First-principles data

crystal & space group & system & theory & remark & result & lab value \\
\hline
rhombohedral SnGe7 & #146 & As_Ge defect (site 1 of 3), 1 out of 28 & r2SCAN+SOC & - & density of states within about 0.4 eV of the Fermi energy 0.233 states/eV per atom & - \\
monoclinic Ag2TeO3 & #12 & - & r2SCAN+SOC & - & magnitude of the valence-band spin splitting 0.00 meV; valence-band spin-splitting strength α_v 0.00 eV Å; spin-orbit-induced spin splitting in the conduction band 0.00 meV; coefficient α of the linear-in-k spin splitting in the conduction band 0.00 eV Å & - \\
hexagonal Zr5CuSb3 & #193 & Na_Zr defect (8-fold site), 1 out of 20 & r²SCAN & - & density of states within about 0.4 eV of the Fermi energy 0.527 states/eV per atom & - \\
Au2Pb on AlGaN2(0001) & - & - & r²SCAN & - & interfacial energy per unit area (γ_int) 1.13 J/m² & - \\
cubic NaLuPd6O8 & #200 & neutral V_Pd defect, 32-atom supercell, referenced to the pure elements & HSE06 & doubtful: it includes the strain energy of another functional's geometry & formation energy 2.4 eV & - \\
cubic Rb2MnPdBr6 & #225 & - & r2SCAN+U+rVV10 shifted to the HSE06 gap & - & absorption coefficient at 589 nm from direct transitions 17 per μm; ideal solar cell efficiency η (thickness L = 0.5 μm, direct absorption) 12.1 % & - \\
C10H6Cl2N2S2 & P-1 & at 1 GPa & DD-r2SCANH & - & theoretical minimum direct band gap 4.540 eV & - \\
tetragonal K2HgSiTe4 & #121 & -0.75% axial strain in the [001] direction & mBJ & - & conduction-band effective mass 0.39 m_0 & - \\
monoclinic HfPd5Pt6 & #10 & - & r²SCAN & - & mean interband ε″ (800–2500 nm) 56 & - \\
Ba2Ga3Al & Fmmm & - & r²SCAN & - & C44 25.9 GPa; C55 28.2 GPa; C66 25.9 GPa & - \\
triclinic Mg2V2O7 & - & Si_V defect, Wyckoff site 2i, x = 0.36, y = 0.29, z = 0.86 & HSE06 & - & zero-phonon line (ZPL) for electron capture at q = 0 3.35 eV; relaxation energy for electron capture in charge state 0 1.32 eV; mean phonon energy ħω for electron capture at q = 0 70 meV; lower bound on the Huang–Rhys factor S for electron capture in charge state 0 19.0; classical electron capture barrier for charge state 0 0.78 eV; photoluminescence peak energy for radiative recombination of a conduction-band electron with the defect in charge state 0 2.03 eV & - \\
monoclinic GdSbO4 & #13 & - & TASK & - & magnetic moment 1.2 μB per atom & - \\
trigonal KAgSnCl6 & #149 & - & DSH & - & theoretical minimum direct band gap 5.820 eV & - \\
PrErH2Cl4 & P-6m2 & Pr vacancy & r2SCAN+rVV10 with HSE06 band edges & further charges may be stable; 4f levels left out & (1+/1−) thermodynamic transition level above the valence band edge 2.20 eV; (1+/1−) thermodynamic transition level below the conduction band edge 2.80 eV; (1−/3−) thermodynamic transition level above the valence band edge 4.62 eV; (1−/3−) thermodynamic transition level below the conduction band edge 0.38 eV & - \\
rhombohedral CuScTe2 & #160 & - & r2SCAN+rVV10 & - & density of states effective mass for electrons 2.3 m_0; CB effective density of states at 300 K 8.7e+19 cm^-3; energy offset of the second conduction band from the first 1.38 eV; hole effective mass 0.31 m_0; m_h* (DOS) 0.55 m_0; N_V (300 K) 1e+19 cm^-3 & - \\
tetragonal MgCoRh2 & #123 & - & r²SCAN & - & mean Bader basin volume V_Bader of Mg 5.1 Å³; mean Bader basin volume V_Bader of Co 10.6 Å³; mean Bader basin volume V_Bader of Rh 20.0 Å³ & - \\
orthorhombic La4Rh3Ge & #25 & - & r²SCAN & - & unscreened Drude plasma frequency ħω_p 2.85 eV; unscreened plasma energy (minimum over polarisation directions) 2.26 eV; lowest plasmon excitation energy 10.24 eV; percentage of solar radiation absorbed by an opaque slab 45 %; luminous transmittance of a 10 nm thick film 20 %; hyperbolic bandwidth 0.00 eV & - \\
orthorhombic CsHoZnSe3 & #63 & - & r2SCAN+rVV10 & - & C11 73.3 GPa; C12 16.5 GPa; C13 12.1 GPa; C22 39.4 GPa; C23 12.4 GPa; C33 90.2 GPa & - \\
monoclinic LaSeO3H & #11 & same cell size and shape as LaSeO3F & HSE06+BSE & doubtful & ground-state direct-exciton binding energy 1.033 eV; n(589 nm) with excitonic effects 1.949 & - \\
monoclinic Zn(N3)2 & #5 & - & r²SCAN & - & formation energy 0.4 eV per atom & Zn(N3)2 (phase not stated): formation enthalpy = 52 kcal/mol (298.15 K) \\
fluorite-type CoSi2 & - & - & optB88-vdW & - & lowest Γ-point phonon frequency excluding acoustic modes (imaginary reported as negative) 314.5 cm⁻¹ & - \\
hexagonal Hf2CP & #194 & - & r²SCAN & - & formation energy -1.2 eV per atom & - \\
monoclinic NaCrZr2F11 & #12 & - & r2SCAN+U shifted to the HSE06 gap & - & energy at which direct absorption first reaches 1 per micrometre 3.91 eV; theoretical optical absorption onset relative to E_g 0.55 eV; energy at which direct absorption first reaches 10 per micrometre 5.67 eV; absorption coefficient at 589 nm from direct transitions 0.00 per μm; ideal solar cell efficiency η (thickness L = 0.5 μm, direct absorption) 0.1 % & - \\
tetragonal TiSnO4 & #141 & same cell size and shape as HfSnO4 & PBEsol & - & lowest Γ-point phonon frequency excluding acoustic modes (imaginary reported as negative) -126.8 cm⁻¹ & - \\
amorphous Hf56Al20Zr17Nb7 oxide & - & - & r2SCAN+rVV10 & a learned potential made the glass; this method failed its lab check; its conductivities tend to be low & AF thermal conductivity at 300 K 0.844 W/m·K; thermal diffusivity α at 300 K 0.337 mm²/s & - \\
melilite-type Ba2CoSi2O7 & - & - & r2SCAN+U & - & highest spin moment in any atom-centred sphere 2.54 Bohr magnetons; average spin splitting in the highest 1 eV of occupied states 0.000 eV; splitting between spin-up and spin-down bands averaged over the bottom 1 eV of empty states 0.00 eV; energy by which the best altermagnetic configuration is favored over the best non-altermagnetic one 0.2 meV per magnetic atom & - \\
orthorhombic VCo2 & #71 & - & r²SCAN & doubtful & lowest Γ-point phonon frequency excluding acoustic modes (imaginary reported as negative) 168.7 cm⁻¹ & - \\
orthorhombic ZnSiN2 & #33 & Ni_Si defect, 1 out of 8 & HSE06 & - & theoretical largest E_g near the Fermi energy 1.804 eV; theoretical E_LUMO − E_HOMO 0.801 eV; net spin magnetization integrated over the cell 2 Bohr magnetons; maximum local spin moment 1.506 Bohr magnetons & - \\
tetragonal InGaAs2(112) [zincblende (110)] covered by orthorhombic Hf3AlN(001) & - & - & r2SCAN+rVV10 & - & minimum interfacial distance 2.56 Å; interfacial dipole shift -0.87 eV & - \\
Y3CBi & Cmcm & - & r²SCAN & - & theoretical band gap 0.0 eV & - \\
monoclinic C5H5Cl3Ti & #11 & - & LDA & doubtful & hole eff. mass (directional harmonic avg.) 3.994 m_0 & - \\
trigonal VW3Se7Te & #156 & - & mBEEF & - & density of states within about 0.4 eV of the Fermi energy 0.178 states/eV per atom; spin polarization ratio near the Fermi energy 12.54 %; maximum local spin moment 1.320 Bohr magnetons & - \\